Calculated properties

DFT (PBEsol) gives strontium peroxide (SrO2) [Cmcm] (-1% uniaxial strain along [100]) a lowest zone-centre optic mode frequency (negative when imaginary) of 99.38 cm^-1, an average ε∞ of 2.868 and a directionally averaged long-wavelength refractive index of 1.693.

DFT (r2SCAN) gives the europium aluminum germanide Eu3Al2Ge4 [C2/m] a volume of 22.9 A^3/atom.

DFT (r2SCAN) predicts that LiEuSiO4 [P21/c] has a Si–O nearest-neighbor distance of 1.63 Å, a Li–O nearest-neighbor distance of 1.94 Å and a Eu–O nearest-neighbor distance of 2.32 Å.

hybrid DFT (HSE06) predicts that Ba2CaPdO6 [Fm-3m] has a calculated band gap Eg of 0.19 eV.

an estimate of Ce³⁺'s light (r2SCAN+U ΔSCF and a learned potential's force constants, scaled to measurement) predicts that GdSiPN4 [I-4] has an estimated photon energy of 5d → 4f emission from trivalent cerium of 2.84 eV.

r2SCAN with HSE06 band edges predicts that interstitial H in AgCuAl2S4 [I-42m] (in the growth that favours it most) has a defect formation energy with EF halfway between the VBM and CBM of 1.91 eV.

r2SCAN+rVV10 predicts that the random-alloy phase of InxGa1−xAs (x = 0.489) [F-43m] has an average first-neighbour In–As interatomic distance of 2.61 Å and an average first-neighbour Ga–As interatomic distance of 2.47 Å.

DFT (r2SCAN) predicts that Mn2Co2RhIrAl2 [P-4m2] has a free-carrier plasma energy without interband screening of 2.33 eV, a lowest plasmon energy of 18.12 eV, a percentage of solar radiation absorbed by an opaque slab of 49 %, a luminous transmittance T_lum for a 10 nm thin film of 22 %, a hyperbolic bandwidth of 0.00 eV and an average imaginary part of the interband relative permittivity (800–2500 nm) of 27.

r2SCAN+rVV10 predicts that the (001) surface of Sc2Cd2O [P4/nmm] has a surface energy σ of 1.28 J/m².

r2SCAN+rVV10 gives the cesium bromide CsBr4 [P21/c] a convex hull distance ΔE_hull of 0.0 meV atom⁻¹, a cohesive energy of the solid of 2.24 eV atom⁻¹ and a crystal density of 4.17 g/cm3.

r2SCAN+rVV10 predicts that BaCuBiSb [P4/nmm] has a mean Bader basin volume V_Bader of Ba of 28.1 Å^3, a mean Bader basin volume V_Bader of Cu of 15.9 Å^3, a mean Bader basin volume V_Bader of Bi of 40.0 Å^3 and a mean Bader basin volume V_Bader of Sb of 34.2 Å^3.

DFT (r2SCAN) gives the tantalum niobium manganese boride TaNbMnB4 [Imm2] a resistivity–mean free path product along the worst axis of 21.9 ×10⁻¹⁶ Ω m² and a current spin polarisation P of -35 %.